ZrW₃Si₄ (Pmm2) was studied in GGA-PBEsol, where its conventional cell volume (Z = 1) equals 122.6 Å³. GdGaGe (P3m1) was studied in r²SCAN, where its cell volume V (3 atoms) equals 64.20 Å³. Within PET-OMAD-S (machine-learned potential), ordered In₀.₂Al₀.₈N (Imm2) is found to have a volume of the conventional unit cell (20 atoms) of 227.1 Å³. CaGa₂O(BO₃)₂ (R32) was studied in HSE, where its unit-cell volume (hexagonal axes) equals 497.2 Å³ and its number of formula units Z equals 3. CH₆F₆N₃P (R3̄m) was studied in r2SCAN+D3(BJ), where its volume of the unit cell (hexagonal axes) equals 919.6 Å³ and its number of atoms in the cell equals 102. ZrNb₂CrC₄ (R3m) was studied in GGA-PBEsol, where its cell volume (hexagonal axes, 24 atoms) equals 257.8 Å³. PrZrCl7 (P-1) was studied in r2SCAN+rVV10, where its unit-cell volume equals 1981 Å³ and its number of formula units Z equals 8. Within PET-MAD-S 1.6 (machine-learned potential), CsNaSeF₆ (P312) is found to have a volume of the conventional unit cell (9 atoms) of 181.4 Å³. K₂MoO₃S (C2/m) was studied in r2SCAN+rVV10, where its unit cell volume (Z = 4) equals 553.6 Å³. BaRaSr₄S₆ (C2/m) was studied in GGA-PBEsol, where its conventional cell volume equals 688.9 Å³ and its number of atoms in the cell equals 24. Within r²SCAN, Ra2CuHgO4 (P4/mmm) is found to have a unit cell volume (8 atoms) of 153.8 Å³. Within r²SCAN, KTlW₂O₈ (C2/c) is found to have a volume of the unit cell (48 atoms) of 636.0 Å³ and a volume per atom of 13.25 Å³.